Calculated properties

K2CuNbSe4 [Fddd] was studied in PET-OMAD-S+D3(BJ) (machine-learned potential), where its conventional cell volume equals 1648 Å³, its number of atoms in the cell equals 64 and its volume per atom equals 25.75 Å³.
SnBr2 [Pmn21] was studied in rVV10, where its volume of the unit cell (6 atoms) equals 201.2 Å³.
Within GGA-PBEsol, Ba₄HfZrTi₂O₁₂ [I4/mmm, tetragonal] is found to have a cell volume V of 542.9 Å³ and a number of atoms in the cell of 40.
Within r²SCAN, beryllium mercury zinc telluride (Be₂HgZn₂Te₅) [I4̄m2, tetragonal] is found to have a unit-cell volume (20 atoms) of 548.0 Å³.
Pb₂BO₃Br [P321, trigonal] was studied in r²SCAN, where its cell volume V equals 146.3 Å³ and its number of formula units Z equals 1.
Within GGA-PBEsol, cobalt platinum iridium silicide (Co₂Pt₅Ir₃Si₅) [R3m, rhombohedral] is found to have a volume of the conventional unit cell (hexagonal axes, Z = 3) of 685.1 Å³.
Within r2SCAN+rVV10, Mg2VSe4F [Pm] is found to have a unit cell volume (Z = 8) of 1235 Å³ and a volume per atom of 19.29 Å³.
calcium rhenium fluoride (CaReF₆) [R3̄, rhombohedral] was studied in SevenNet-0+D3(BJ) (machine-learned potential), where its unit cell volume (hexagonal axes) equals 396.9 Å³ and its number of formula units Z equals 3.
CdBiO₂Br [P2₁/m, monoclinic] was studied in PET-OMAD-S (machine-learned potential), where its cell volume V equals 198.5 Å³ and its number of formula units Z equals 2.
potassium cobalt iodide (K₂CoI₄) [P2₁/m, monoclinic] was studied in r²SCAN, where its cell volume V equals 582.5 Å³, its number of formula units Z equals 2 and its volume per atom equals 41.61 Å³.
Pd6Pt3Al [P21/m] was studied in r²SCAN, where its unit cell volume (20 atoms) equals 296.4 Å³.
magnesium zinc oxide (MgZnO₂) [P3m1, trigonal] was studied in PET-OMAD-S (machine-learned potential), where its conventional cell volume equals 142.4 Å³, its number of formula units Z equals 3 and its volume per atom equals 11.87 Å³.
the La-Ru-Ga compound La₃Ru₃Ga [Cmcm, orthorhombic] was studied in r²SCAN, where its unit-cell volume (Z = 4) equals 626.9 Å³.
Within GGA-PBE, RuIrSi4 [R-3m] is found to have a unit cell volume (hexagonal axes, 18 atoms) of 277.9 Å³.
Nb₂AsP [Cm, monoclinic] was studied in r²SCAN, where its cell volume V equals 401.7 Å³, its number of formula units Z equals 6 and its volume per atom equals 16.74 Å³.
Within GGA-PBE, CdZnSSe [Pmm2, orthorhombic] is found to have a volume of the conventional unit cell of 98.88 Å³ and a number of formula units Z of 1.
Within r2SCAN+rVV10, CsRbSn2Br6 [Amm2] is found to have a unit-cell volume (20 atoms) of 748.0 Å³ and a volume per atom of 37.40 Å³.
manganese iron fluoride (MnFeF₄) [Pm, monoclinic] was studied in r2SCAN+U, where its conventional cell volume (Z = 2) equals 145.8 Å³ and its volume per atom equals 12.15 Å³.
Within r²SCAN, cesium zinc fluoride (Cs₂ZnF₄) [Cmcm, orthorhombic] is found to have a cell volume V of 669.2 Å³ and a number of formula units Z of 4.
zinc-blende gallium arsenide was studied in LDA, where its unit cell volume (8 atoms) equals 176.7 Å³ and its volume per atom equals 22.09 Å³.
GdRuIrGe2 [I-4m2] was studied in r²SCAN, where its cell volume equals 177.4 Å³, its number of atoms in the cell equals 10 and its volume per atom equals 17.74 Å³.
Within r2SCAN+rVV10, lead selenide (Pb₂Se₅) [P2₁2₁2, orthorhombic] is found to have a conventional cell volume of 401.0 Å³ and a number of formula units Z of 2.
Within GGA-PBE, In2AlP2Sb [Imm2] is found to have a volume of the unit cell of 329.6 Å³, a number of formula units Z of 2 and a volume per atom of 27.47 Å³.
Within rSCAN, the Ti-Ta-Mo compound TiTaMo₆ [P4/mmm, tetragonal] is found to have a cell volume V of 126.8 Å³ and a number of formula units Z of 1.